Computed values

Al3As2Sb (P3m1) / DFT (PBEsol) / unit-cell volume (12 atoms): 298.3 Å³
MgHfNi4 (F-43m) / hybrid DFT (HSE06) / unit-cell volume (24 atoms): 312.3 Å³
Ba3Rh (Cmcm) / SevenNet-l3i5 (machine-learned potential) / unit-cell volume: 706.1 Å³ / number of atoms in the cell: 16 / volume per atom: 44.13 Å³
Zn3CO (R32) / rev-vdW-DF2 / unit-cell volume (hexagonal axes, 30 atoms): 421.6 Å³
TlCuAlF6 (C2) / DFT (r2SCAN) / volume of the unit cell (18 atoms): 278.5 Å³
Hf3NbC2N2 (R3m) / DFT (PBEsol) / volume of the unit cell (hexagonal axes): 277.6 Å³ / number of atoms in the cell: 24
In2GaSb3 (Cm) / PBE+D3 / unit cell volume (24 atoms): 809.3 Å³
Sn2WCrS8 (Pmm2) / PET-OMat-S (machine-learned potential) (remark: doubtful: the cells may differ in a second way, such as a distortion that only some of them made, so their differences needn't come from the stated change) / unit cell volume: 253.8 Å³ / number of formula units Z: 1
antimony trisulfide (R-3m) / DFT (LDA) / unit cell volume (hexagonal axes, 15 atoms): 341.2 Å³
CoIn (P6/mmm) / DFT (r2SCAN) / volume of the unit cell: 106.5 Å³ / number of formula units Z: 3
Nb2CN (C2/m) / DFT (PBE) / unit cell volume: 266.4 Å³ / number of formula units Z: 6 / volume per atom: 11.10 Å³
CsTlZrF6 (P312) / DFT (r2SCAN) / unit cell volume (9 atoms): 213.8 Å³